Calculated properties

[DFT (r2SCAN)] tetragonal Sc₂MgZrAs₄ (space group I4/mmm): volume of the unit cell = 330.7 Å³, number of formula units Z = 2
[DFT (r2SCAN)] hexagonal BaHgO₂ (space group P6₃/mmc): volume of the conventional unit cell = 184.6 Å³, number of atoms in the cell = 8
[PBE+D3] orthorhombic CdSb (space group Pbca): volume of the unit cell (16 atoms) = 458.4 Å³
[DFT (PBEsol)] monoclinic BaSr₃Cu₂As₂O₂ (space group Pm): volume of the conventional unit cell (10 atoms) = 214.1 Å³
[DFT (r2SCAN)] KSm(SO4)2·H2O (space group P21/c): unit cell volume = 763.8 Å³, number of atoms in the cell = 60
[DFT (r2SCAN)] trigonal Ta₂W₃V₄ (space group P3̄m1): cell volume V (Z = 1) = 136.0 Å³, volume per atom = 15.12 Å³
[PET-OMAD-S (machine-learned potential)] tetragonal Ge₃Si (space group P4̄m2): conventional cell volume = 87.84 Å³, number of formula units Z = 1, volume per atom = 21.96 Å³
[r2SCAN+D4] triclinic Ir₄Se₃Br₆ (space group P1): unit cell volume (Z = 1) = 303.9 Å³